DFT results

When Ge5Sb2Te5 (space group Cm) is calculated with optB86b-vdW, the volume of the unit cell (Z = 2) is 672.7 Å³.
When FeRuPt2 (space group P4/mmm) is calculated with hybrid DFT (HSE06) (remark: doubtful), the unit cell volume is 56.87 Å³ and the number of atoms in the cell is 4.
We ran DFT (r2SCAN) on LaRhSn5 (space group P4/mmm) and found that its unit cell volume is 173.5 Å³, its number of atoms in the cell is 7 and its volume per atom is 24.79 Å³.
When In5As4Sb (space group R3m) is calculated with DFT (PBEsol), the unit cell volume (hexagonal axes) is 884.8 Å³ and the number of formula units Z is 3.
We ran DFT-LDA on InAl4Sb2As3 (space group I-4m2) and found that its unit cell volume is 513.6 Å³, its number of formula units Z is 2 and its volume per atom is 25.68 Å³.
We ran HSE06+D3 on As2Te3 (arsenic tritelluride) (space group Pnma) and found that its unit cell volume (Z = 4) is 541.4 Å³.
When TaMo2AlB8 (space group P6/mmm) is calculated with DFT (r2SCAN), the volume of the conventional unit cell is 105.9 Å³ and the number of atoms in the cell is 12.
When Mg3CdO4 (space group Pmmm) is calculated with DFT-LDA, the volume of the conventional unit cell is 80.66 Å³, the number of atoms in the cell is 8 and the volume per atom is 10.08 Å³.
We ran PET-OMAD-S (machine-learned potential) on wurtzite magnesium telluride and found that its volume of the conventional unit cell (4 atoms) is 133.4 Å³.
When KSi (space group P3m1) is calculated with DFT-LDA, the volume of the unit cell is 127.1 Å³ and the number of formula units Z is 2.
When Sc3FePd2 (space group P4/mmm) is calculated with DFT (r2SCAN), the volume of the unit cell is 104.1 Å³, the number of formula units Z is 1 and the volume per atom is 17.35 Å³.
When Pb4C3Ge (space group P3m1) is calculated with rev-vdW-DF2, the unit cell volume (Z = 1) is 175.5 Å³.
When Rb3SF (space group Pm-3m) is calculated with DFT (r2SCAN), the unit-cell volume (Z = 1) is 149.3 Å³.
We ran SG4 on PbTe3 (space group P4/nmm) and found that its conventional cell volume (8 atoms) is 253.4 Å³.
When MnFeCo3Ni3 (space group P4mm) is calculated with MACE-MPA-0 (machine-learned potential), the volume of the conventional unit cell (Z = 1) is 90.27 Å³.
When Nb2CoAl3 (space group Pmna) is calculated with DFT (r2SCAN), the volume of the unit cell is 177.7 Å³ and the number of atoms in the cell is 12.
When BaBeSi (space group P6_3/mmc) is calculated with r2SCAN+rVV10, the volume of the conventional unit cell is 144.9 Å³, the number of atoms in the cell is 6 and the volume per atom is 24.15 Å³.
We ran DFT (PBE) on Sc2AlGaN4 (space group Cm) and found that its unit cell volume is 166.8 Å³ and its number of formula units Z is 2.
When LaHfNO2 (space group Pmma) is calculated with MACE-MPA-0 (machine-learned potential), the conventional cell volume (Z = 2) is 141.1 Å³ and the volume per atom is 14.11 Å³.
We ran DFT (r2SCAN) on Ca3Sc5Al4 (space group P4/mmm) and found that its unit cell volume is 296.6 Å³, its number of atoms in the cell is 12 and its volume per atom is 24.72 Å³.
We ran r2SCAN+rVV10 on CuMg8Cd16Zn7Se32 (space group C2) and found that its unit cell volume is 3342 Å³, its number of formula units Z is 2 and its volume per atom is 26.11 Å³.
We ran DFT (PBEsol) on Sr2CdAg4Ga3 (space group P-4m2) and found that its cell volume V (Z = 1) is 219.2 Å³.
We ran DFT (r2SCAN) on Au6GaGe2 (space group C2/m) and found that its unit cell volume is 355.1 Å³ and its number of formula units Z is 2.
We ran DFT (r2SCAN) on La2Ni3P (space group Fmmm) and found that its cell volume V (48 atoms) is 920.6 Å³.